DFT results

At the r2SCAN meta-GGA level, LiSnF<sub>5</sub> (C2/c) shows a B/G ratio of 1.81, a longitudinal wave velocity of 3.07 km/s, a transverse elastic wave velocity v<sub>t</sub> of 1.73 km/s, a v<sub>m</sub> of 1.93 km/s, a Debye temperature (Θ<sub>D</sub>) of 237 K and a κ<sub>L</sub>,min of 0.62 W/m·K.

At the r2SCAN meta-GGA level, ScNbAs<sub>2</sub> (R3m) (remark: metallic, and in good metals electrons carry most of the heat) shows a B/G ratio of 1.63, a longitudinal wave velocity of 5.97 km/s, a transverse elastic wave velocity v<sub>t</sub> of 3.47 km/s, a v<sub>m</sub> of 3.85 km/s, a Debye temperature (Θ<sub>D</sub>) of 429 K and a κ<sub>L</sub>,min of 1.0 W/m·K.

At the r2SCAN meta-GGA level, YCuZrS<sub>4</sub> (Imma) shows a B/G ratio of 2.14, a longitudinal wave velocity of 5.46 km/s, a transverse elastic wave velocity v<sub>t</sub> of 2.93 km/s, a v<sub>m</sub> of 3.27 km/s, a Debye temperature (Θ<sub>D</sub>) of 349 K and a κ<sub>L</sub>,min of 0.81 W/m·K.

At the r2SCAN+U level, Cu<sub>2</sub>Mn<sub>3</sub>Ti(PO<sub>4</sub>)<sub>6</sub> (P1) shows a B/G ratio of 2.14, a longitudinal wave velocity of 6.75 km/s, a transverse elastic wave velocity v<sub>t</sub> of 3.62 km/s, a v<sub>m</sub> of 4.05 km/s, a Debye temperature (Θ<sub>D</sub>) of 528 K and a κ<sub>L</sub>,min of 1.5 W/m·K.

According to r2SCAN meta-GGA, BaMg<sub>2</sub>In<sub>2</sub> (I4/mmm) (remark: metallic, and in good metals electrons carry most of the heat) has a B/G ratio of 1.49, a longitudinal wave velocity of 3.88 km/s, a transverse elastic wave velocity v<sub>t</sub> of 2.31 km/s, a v<sub>m</sub> of 2.56 km/s, a Debye temperature (Θ<sub>D</sub>) of 246 K and a κ<sub>L</sub>,min of 0.49 W/m·K.

At the r2SCAN+U level, Li3TiF6 (C2/c) shows a B/G ratio of 1.83, a longitudinal wave velocity of 5.60 km/s, a transverse elastic wave velocity v<sub>t</sub> of 3.15 km/s, a v<sub>m</sub> of 3.50 km/s, a Debye temperature (Θ<sub>D</sub>) of 478 K and a κ<sub>L</sub>,min of 1.4 W/m·K.

According to r2SCAN+rVV10, C16H38Br2N2O2 (P-1) has a B/G ratio of 2.81, a longitudinal wave velocity of 3.66 km/s, a transverse elastic wave velocity v<sub>t</sub> of 1.80 km/s, a v<sub>m</sub> of 2.02 km/s, a Debye temperature (Θ<sub>D</sub>) of 297 K and a κ<sub>L</sub>,min of 0.99 W/m·K.

According to r2SCAN meta-GGA, ScHfMn<sub>4</sub> (F-43m) (remark: metallic, and in good metals electrons carry most of the heat) has a B/G ratio of 1.00, a longitudinal wave velocity of 5.02 km/s, a transverse elastic wave velocity v<sub>t</sub> of 3.29 km/s, a v<sub>m</sub> of 3.60 km/s, a Debye temperature (Θ<sub>D</sub>) of 425 K and a κ<sub>L</sub>,min of 1.0 W/m·K.

At the r2SCAN meta-GGA level, Sc<sub>4</sub>HfP<sub>5</sub> (Immm) (remark: metallic, and in good metals electrons carry most of the heat) shows a B/G ratio of 1.42, a longitudinal wave velocity of 6.87 km/s, a transverse elastic wave velocity v<sub>t</sub> of 4.14 km/s, a v<sub>m</sub> of 4.58 km/s, a Debye temperature (Θ<sub>D</sub>) of 515 K and a κ<sub>L</sub>,min of 1.2 W/m·K.

According to r2SCAN meta-GGA, SrPtSn (Pnma) (remark: metallic, and in good metals electrons carry most of the heat) has a B/G ratio of 2.52, a longitudinal wave velocity of 3.60 km/s, a transverse elastic wave velocity v<sub>t</sub> of 1.83 km/s, a v<sub>m</sub> of 2.06 km/s, a Debye temperature (Θ<sub>D</sub>) of 211 K and a κ<sub>L</sub>,min of 0.48 W/m·K.

At the r2SCAN meta-GGA level, SrAuF<sub>4</sub> (I4/mcm) shows a B/G ratio of 3.07, a longitudinal wave velocity of 3.97 km/s, a transverse elastic wave velocity v<sub>t</sub> of 1.89 km/s, a v<sub>m</sub> of 2.13 km/s, a Debye temperature (Θ<sub>D</sub>) of 252 K and a κ<sub>L</sub>,min of 0.68 W/m·K.

At the r2SCAN+rVV10 level, C20H28N2O4 (P-1) shows a B/G ratio of 3.13, a longitudinal wave velocity of 4.39 km/s, a transverse elastic wave velocity v<sub>t</sub> of 2.08 km/s, a v<sub>m</sub> of 2.33 km/s, a Debye temperature (Θ<sub>D</sub>) of 344 K and a κ<sub>L</sub>,min of 1.2 W/m·K.

At the r2SCAN meta-GGA level, Sr<sub>2</sub>Pd<sub>3</sub>PtSi<sub>4</sub> (P-4m2) (remark: metallic, and in good metals electrons carry most of the heat) shows a B/G ratio of 2.37, a longitudinal wave velocity of 4.72 km/s, a transverse elastic wave velocity v<sub>t</sub> of 2.45 km/s, a v<sub>m</sub> of 2.74 km/s, a Debye temperature (Θ<sub>D</sub>) of 309 K and a κ<sub>L</sub>,min of 0.77 W/m·K.

According to r2SCAN meta-GGA, 8H-zinc sulphide has a B/G ratio of 2.19, a longitudinal wave velocity of 5.52 km/s, a transverse elastic wave velocity v<sub>t</sub> of 2.94 km/s, a v<sub>m</sub> of 3.28 km/s, a Debye temperature (Θ<sub>D</sub>) of 363 K and a κ<sub>L</sub>,min of 0.87 W/m·K. As measured, ZnS (phase not stated) has a Debye temperature of 315 K (calorimetric, low-temperature limit). As measured, ZnS (sphalerite, F-43m) has a longitudinal speed of sound of 5.31 km/s (mean value for mineral) and a transverse speed of sound of 2.56 km/s (mean value for mineral).

At the r2SCAN meta-GGA level, ZrCo<sub>5</sub>Ga<sub>7</sub> (Imm2) (remark: metallic, and in good metals electrons carry most of the heat) shows a B/G ratio of 1.84, a longitudinal wave velocity of 5.46 km/s, a transverse elastic wave velocity v<sub>t</sub> of 3.07 km/s, a v<sub>m</sub> of 3.41 km/s, a Debye temperature (Θ<sub>D</sub>) of 426 K and a κ<sub>L</sub>,min of 1.1 W/m·K.

At the r2SCAN meta-GGA level, La<sub>2</sub>MoO<sub>6</sub> (P2<sub>1</sub>/c) shows a B/G ratio of 2.11, a longitudinal wave velocity of 4.66 km/s, a transverse elastic wave velocity v<sub>t</sub> of 2.51 km/s, a v<sub>m</sub> of 2.80 km/s, a Debye temperature (Θ<sub>D</sub>) of 338 K and a κ<sub>L</sub>,min of 0.89 W/m·K.

According to r2SCAN+U, ZnNi<sub>2</sub>IrO<sub>6</sub> (R3) has a B/G ratio of 2.75, a longitudinal wave velocity of 5.75 km/s, a transverse elastic wave velocity v<sub>t</sub> of 2.85 km/s, a v<sub>m</sub> of 3.20 km/s, a Debye temperature (Θ<sub>D</sub>) of 438 K and a κ<sub>L</sub>,min of 1.4 W/m·K.

At the r2SCAN+rVV10 level, AgBi<sub>2</sub>Se<sub>3</sub>Cl (P2<sub>1</sub>/m) shows a B/G ratio of 2.70, a longitudinal wave velocity of 3.17 km/s, a transverse elastic wave velocity v<sub>t</sub> of 1.58 km/s, a v<sub>m</sub> of 1.77 km/s, a Debye temperature (Θ<sub>D</sub>) of 179 K and a κ<sub>L</sub>,min of 0.41 W/m·K.

At the r2SCAN meta-GGA level, BaAs2O6 (C2/c) shows a B/G ratio of 1.90, a longitudinal wave velocity of 4.87 km/s, a transverse elastic wave velocity v<sub>t</sub> of 2.71 km/s, a v<sub>m</sub> of 3.02 km/s, a Debye temperature (Θ<sub>D</sub>) of 371 K and a κ<sub>L</sub>,min of 0.97 W/m·K.

According to r2SCAN+rVV10, C<sub>22</sub>H<sub>24</sub>CoN<sub>4</sub>O<sub>8</sub> (P-1) has a B/G ratio of 2.60, a longitudinal wave velocity of 4.42 km/s, a transverse elastic wave velocity v<sub>t</sub> of 2.23 km/s, a v<sub>m</sub> of 2.50 km/s, a Debye temperature (Θ<sub>D</sub>) of 354 K and a κ<sub>L</sub>,min of 1.1 W/m·K.

At the r2SCAN meta-GGA level, EuGe2-type CaSi2 (P-3m1) (remark: metallic, and in good metals electrons carry most of the heat) shows a B/G ratio of 1.67, a longitudinal wave velocity of 6.86 km/s, a transverse elastic wave velocity v<sub>t</sub> of 3.96 km/s, a v<sub>m</sub> of 4.40 km/s, a Debye temperature (Θ<sub>D</sub>) of 471 K and a κ<sub>L</sub>,min of 1.1 W/m·K.

According to r2SCAN meta-GGA, YNi<sub>5</sub>Zn<sub>7</sub> (Imm2) (remark: metallic, and in good metals electrons carry most of the heat) has a B/G ratio of 2.40, a longitudinal wave velocity of 5.08 km/s, a transverse elastic wave velocity v<sub>t</sub> of 2.63 km/s, a v<sub>m</sub> of 2.94 km/s, a Debye temperature (Θ<sub>D</sub>) of 369 K and a κ<sub>L</sub>,min of 1.0 W/m·K.

At the r2SCAN+U level, Mg<sub>2</sub>Ti<sub>4</sub>O<sub>9</sub> (P-3c1) shows a B/G ratio of 2.13, a longitudinal wave velocity of 8.70 km/s, a transverse elastic wave velocity v<sub>t</sub> of 4.67 km/s, a v<sub>m</sub> of 5.22 km/s, a Debye temperature (Θ<sub>D</sub>) of 714 K and a κ<sub>L</sub>,min of 2.1 W/m·K.

According to r2SCAN+U+rVV10, MnSO4·5H2O (P-1) has a B/G ratio of 2.45, a longitudinal wave velocity of 5.17 km/s, a transverse elastic wave velocity v<sub>t</sub> of 2.66 km/s, a v<sub>m</sub> of 2.98 km/s, a Debye temperature (Θ<sub>D</sub>) of 431 K and a κ<sub>L</sub>,min of 1.4 W/m·K.

At the r2SCAN meta-GGA level, MnTi4N5 (I4/mmm) (remark: metallic, and in good metals electrons carry most of the heat) shows a B/G ratio of 1.48, a longitudinal wave velocity of 9.61 km/s, a transverse elastic wave velocity v<sub>t</sub> of 5.73 km/s, a v<sub>m</sub> of 6.34 km/s, a Debye temperature (Θ<sub>D</sub>) of 892 K and a κ<sub>L</sub>,min of 2.6 W/m·K.

At the r2SCAN meta-GGA level, Hf2MnCo3 (R-3m) (remark: metallic, and in good metals electrons carry most of the heat) shows a B/G ratio of 2.07, a longitudinal wave velocity of 4.79 km/s, a transverse elastic wave velocity v<sub>t</sub> of 2.60 km/s, a v<sub>m</sub> of 2.90 km/s, a Debye temperature (Θ<sub>D</sub>) of 358 K and a κ<sub>L</sub>,min of 0.95 W/m·K.

At the r2SCAN meta-GGA level, Zr<sub>5</sub>RhCu<sub>4</sub> (P4/mmm) (remark: metallic, and in good metals electrons carry most of the heat) shows a B/G ratio of 3.57, a longitudinal wave velocity of 4.86 km/s, a transverse elastic wave velocity v<sub>t</sub> of 2.20 km/s, a v<sub>m</sub> of 2.48 km/s, a Debye temperature (Θ<sub>D</sub>) of 284 K and a κ<sub>L</sub>,min of 0.77 W/m·K.

At the r2SCAN+rVV10 level, Ag2Te2S5 (Ima2) shows a B/G ratio of 3.17, a longitudinal wave velocity of 2.98 km/s, a transverse elastic wave velocity v<sub>t</sub> of 1.40 km/s, a v<sub>m</sub> of 1.58 km/s, a Debye temperature (Θ<sub>D</sub>) of 162 K and a κ<sub>L</sub>,min of 0.38 W/m·K.

At the r2SCAN meta-GGA level, Ti<sub>4</sub>ZnGa<sub>5</sub> (P4/m) (remark: metallic, and in good metals electrons carry most of the heat) shows a B/G ratio of 1.50, a longitudinal wave velocity of 5.86 km/s, a transverse elastic wave velocity v<sub>t</sub> of 3.48 km/s, a v<sub>m</sub> of 3.85 km/s, a Debye temperature (Θ<sub>D</sub>) of 461 K and a κ<sub>L</sub>,min of 1.2 W/m·K.

According to r2SCAN+rVV10, C7H7CuINO2 (P21/c) has a B/G ratio of 2.10, a longitudinal wave velocity of 3.13 km/s, a transverse elastic wave velocity v<sub>t</sub> of 1.69 km/s, a v<sub>m</sub> of 1.88 km/s, a Debye temperature (Θ<sub>D</sub>) of 251 K and a κ<sub>L</sub>,min of 0.72 W/m·K.

At the r2SCAN meta-GGA level, LaRh4Ir2 (I4/mmm) (remark: metallic, and in good metals electrons carry most of the heat) shows a B/G ratio of 2.85, a longitudinal wave velocity of 4.90 km/s, a transverse elastic wave velocity v<sub>t</sub> of 2.40 km/s, a v<sub>m</sub> of 2.69 km/s, a Debye temperature (Θ<sub>D</sub>) of 316 K and a κ<sub>L</sub>,min of 0.84 W/m·K.

At the r2SCAN meta-GGA level, Zr<sub>5</sub>AlPb<sub>3</sub> (P6<sub>3</sub>/mcm) (remark: metallic, and in good metals electrons carry most of the heat) shows a B/G ratio of 1.59, a longitudinal wave velocity of 4.61 km/s, a transverse elastic wave velocity v<sub>t</sub> of 2.69 km/s, a v<sub>m</sub> of 2.99 km/s, a Debye temperature (Θ<sub>D</sub>) of 316 K and a κ<sub>L</sub>,min of 0.70 W/m·K.